DFT results

Formula  Space group  Method  Energy width ΔE of the hyperbolic window [eV]  Average interband contribution to Im(ε) in the 800–2500 nm range
Ca2PdH6  I4/mmm  r2SCAN  2.37  3.7
La2Mg4PdAg  Amm2  r2SCAN  0.00  38
Ho6Ni2Ga  Immm  r2SCAN  0.00  39
HoPdGa  Pnma  r2SCAN  0.00  42
V3CP  Pnma  r2SCAN  0.00  54
La2RhGa2  C2/m  r2SCAN  0.00  38
Sc5Rh3  Cmmm  r2SCAN  0.00  43
Ca2YZn6  P6/mmm  r2SCAN  0.00  33
BiRhTe  Pmn21  r2SCAN  0.04  16
YZn3  Cmcm  r2SCAN  0.00  36
Y2TiPt3Si4  P-4m2  r2SCAN  0.01  30
Y3Au5  P-62m  r2SCAN  0.00  45
Mg2Ru2Ga  P4/mbm  r2SCAN  0.00  21
V2Ni  Fmmm  r2SCAN  0.00  54
Mg2CuAu4Sn  R-3m  r2SCAN  0.00  43
TiNbPd  P4/nmm  r2SCAN  0.00  52
SrNi3Sn2  P63/mmc  r2SCAN  0.00  19
Tb5S7  C2/m  r2SCAN  0.61  3.3
Ca2Pt3AgAl4  P-4m2  r2SCAN  0.00  49
Sr3Rh4Ga2  C2/m  r2SCAN  0.00  27
Mg4Pt15Sn  P4/mmm  r2SCAN  0.00  41
Y3Mg3Ir2Zn  P-62m  r2SCAN  0.00  43
ErPdGa  Pnma  r2SCAN  0.00  41
Sr3Ag8Al3  C2/m  r2SCAN  0.00  45
Rh6Sn4B  P63/mmc  r2SCAN  0.00  33
Sr2YPd4Ge3  P-4m2  r2SCAN  0.00  32
Sr2Pt3AuIn4  P-4m2  r2SCAN  0.00  41
BaRhPdSi2  I-4m2  r2SCAN  0.00  19
V6WRh  Cmmm  r2SCAN  0.00  60
ZrNbCo  Fmmm  r2SCAN  0.00  59
La2Pt3CuGe4  P-4m2  r2SCAN  0.00  29
Ca2BN2  I4/mmm  r2SCAN  0.19  5.7